DFT results

## BaIn2La2O7 (P4_2/mnm), Sn substitutional on In, at the defect's most favorable μ limit
r²SCAN with HSE06 band edges results
remark: further charges may be stable
defect formation energy with E_F halfway between the VBM and CBM: -0.29 eV

## As2SSe2 (C2/m), Se-on-As antisite defect, 4i site, fractional coordinates 0.11, 0, 0.42, growth regime where this defect forms most readily
r²SCAN+rVV10 with HSE06 band edges results
defect formation energy with E_F halfway between the VBM and CBM: 0.61 eV

## alpha-SrSiO3 (C2/c), Al on Si's site, site 8f at 0.12 0.46 0.25, in the growth that favours it most
r²SCAN with HSE06 band edges results
remark: further charges may be stable
defect formation energy with E_F halfway between the VBM and CBM: 0.31 eV

## InTa(PO4)2(SO4) (Cc), In on Ta's site, in the growth that favours it most
r²SCAN with HSE06 band edges results
remark: further charges may be stable
defect formation energy with E_F halfway between the VBM and CBM: 0.73 eV

## hexagonal delafossite CuO2Y, native Cu interstitial, at the defect's most favorable μ limit
r²SCAN with HSE06 band edges results
remark: further charges may be stable
defect formation energy with E_F halfway between the VBM and CBM: 2.03 eV

## xenotime O4PTb, O vacancy, at the defect's most favorable μ limit
r²SCAN with HSE06 band edges results
remark: further charges may be stable
defect formation energy with E_F halfway between the VBM and CBM: 1.27 eV

## GaPS3Se (P1), H interstitial, at the defect's most favorable μ limit
r²SCAN with HSE06 band edges results
remark: further charges may be stable
defect formation energy with E_F halfway between the VBM and CBM: 1.58 eV

## K2NiF4-type Ca2GeO4 (I4/mmm), interstitial O, in the growth that favours it most
r²SCAN with HSE06 band edges results
remark: further charges may be stable
defect formation energy with E_F halfway between the VBM and CBM: 2.24 eV

## Cu2MgS4Ti (I-42m), H interstitial, at the defect's most favorable μ limit
r²SCAN with HSE06 band edges results
defect formation energy with E_F halfway between the VBM and CBM: 1.49 eV

## AlInSb2 (I-42d), Sn substitutional on In, at the defect's most favorable μ limit
r²SCAN+rVV10 with HSE06 band edges results
remark: further charges may be stable
defect formation energy with E_F halfway between the VBM and CBM: 0.41 eV

## As2CaGa2 (R-3m), P substitutional on As, at the defect's most favorable μ limit
r²SCAN with HSE06 band edges results
defect formation energy with E_F halfway between the VBM and CBM: 0.05 eV

## orthorhombic BaGe2, Ba vacancy, 4c site at fractional coordinates (0.01, 0.25, 0.19), growth optimized for forming this defect
r²SCAN with HSE06 band edges results
remark: further charges may be stable
defect formation energy with E_F halfway between the VBM and CBM: 1.79 eV

## CuHg2InS4 (Pmn21), Cu on In's site, in the growth that favours it most
r²SCAN with HSE06 band edges results
remark: further charges may be stable
defect formation energy with E_F halfway between the VBM and CBM: 0.73 eV

## Ag2Ga2Se3Te (C2), N substitutional on Te, at the defect's most favorable μ limit
r²SCAN+rVV10 with HSE06 band edges results
defect formation energy with E_F halfway between the VBM and CBM: 2.47 eV

## GeS3Si (P2_1/c), P substitutional on Si, at the defect's most favorable μ limit
r²SCAN+rVV10 with HSE06 band edges results
defect formation energy with E_F halfway between the VBM and CBM: 1.22 eV

## GaInO4Zn (Cmcm), Sm substitutional on In, at the defect's most favorable μ limit
r²SCAN with HSE06 band edges results
defect formation energy with E_F halfway between the VBM and CBM: 0.74 eV